| compound | space group | method | remark | result |
|---|---|---|---|---|
| CaO7Si2Ti | C2 | r²SCAN + SOC | - | SOC-induced valence-band spin splitting 0.00 meV; spin splitting ΔCB 0.00 meV |
| Ca2LaSbN | P4/mmm | r2SCAN | - | Drude plasma frequency 3.39 eV; rms band velocity at the Fermi level 4.97 ×10⁵ m/s; ρλ 22.2 ×10⁻¹⁶ Ω m²; ħω_p,min 3.12 eV; Drude plasma energy (maximum over directions) 3.52 eV; ρ0λ along the best axis 20.7 ×10⁻¹⁶ Ω m² |
| Hf2In3Ti | Cmmm | r2SCAN | - | magnetization M 0.0 μ_B/atom |
| BaLa5 | P4/mmm | r2SCAN | - | volume 41 Å3/atom |
| AlFSe | C2/m | HSE06+D3(BJ) | - | calculated lowest direct bandgap 4.533 eV |
| okayamalite (B2Ca2O7Si) | - | r2SCAN | - | mean Ca Bader volume 11.1 Å³; mean Si Bader volume 2.7 Å³; mean B Bader volume 1.2 Å³; mean O Bader volume 13.4 Å³ |
| AlMn5 | Cmmm | r2SCAN | the magnetic order is undecided | magnetization M 0.3 μ_B/atom |
| AgGa2NaO4 | I-4 | AMSET without the carriers' screening of phonons (r²SCAN's bands fitted to HSE06's, with spin-orbit coupling) | - | AMSET-calculated electron mobility μe at 900 K 13 cm2/V·s; (S²σ)_max (n-type, T = 900 K, AMSET) 2.7 μW/(cm K²); S (AMSET, ne = 10¹⁹ cm⁻³, T = 900 K) -287 uV/K; zT_max (n-type, 900 K, assumed κ_lat) 0.20; electron mobility μe at 900 K along the second-highest-mobility axis (AMSET) 13 cm2/V·s; electron POP scattering rate at 900 K (undoped crystal) 364.6 per ps |